DFT results

compound; space group; system; method; remark; result
cubic NiS4V2; No. 227; -; r²SCAN; -; "average volume of nickel atoms by Bader partitioning 12.5 Å³; average volume of vanadium atoms by Bader partitioning 9.3 Å³; average volume of sulfur atoms by Bader partitioning 21.4 Å³"
tetragonal Ru2ScTa; No. 123; (100) surface, top layer a half layer of Ru, then ScTa; r²SCAN; -; isotropic part of the surface stress tensor (positive for tension) 2.2 N/m
monoclinic Cu2HfSTe2; No. 12; copper vacancy defect, site 4i at 0.29 0 0.58; HSE; -; "(0/−1) level relative to the valence band maximum 0.02 eV; (0/−1) level's depth below the conduction band minimum 0.38 eV"
monoclinic Cl7CoFeHo; No. 5; -; r²SCAN+U+rVV10; -; V/N 22.4 Å³/atom
Ca2CuO2I; R-3m; -; LDA+U; -; m_e* 1.01 m_0
rhombohedral Br6KNaPbSn; No. 146; -; B3PW91; doubtful: it includes the strain energy of another functional's geometry; ΔH_mix relative to KNaPb2Br6 (R3) and KNaSn2Br6 (R3) 4.584 meV/atom
YbSi2; I41/amd; -; r²SCAN; metallic, and in good metals electrons carry most of the heat; "bulk modulus divided by modulus of rigidity 1.69; longitudinal elastic wave velocity (v_l) 4.33 km s⁻¹; transverse acoustic velocity 2.49 km s⁻¹; Debye-averaged speed of sound 2.77 km s⁻¹; Debye temperature 310 K; minimum phonon thermal conductivity 0.73 W m⁻¹ K⁻¹"
cubic P3Sc4; No. 220; -; r²SCAN; -; "absorptive part of the interband relative permittivity at 0.5 eV 90; absorptive part of the interband relative permittivity at 0.75 eV 13; absorptive part of the interband relative permittivity at 1 eV 10; absorptive part of the interband relative permittivity at 1.25 eV 17; absorptive part of the interband relative permittivity at 1.5 eV 15; absorptive part of the interband relative permittivity at 2 eV 10"
monoclinic AsAuS; No. 4; -; HSE; -; computed energy gap 0.00 eV
tetragonal ordered CdSn0.5Ge0.5As2; No. 82; -; GGA-PBEsol; -; lowest ω_opt(Γ) (< 0 if imaginary) 40.51 1/cm
orthorhombic BiGaLa2; No. 63; -; r²SCAN+rVV10; -; "principal EFG component V_zz at the Ga site -6.69 ×10²¹ V/m²; (V_xx − V_yy)/V_zz at the Ga site 0.40; size of the Ga NMR quadrupolar coupling C_Q 27.7 MHz; highest nuclear quadrupole resonance frequency of gallium 14.2 MHz; principal EFG component V_zz at the Bi site -0.18 ×10²¹ V/m²; (V_xx − V_yy)/V_zz at the Bi site 0.61"
trigonal S4Te2Zr3; No. 164; at 3 GPa; rVV10; -; V/N 24.0 Å³/atom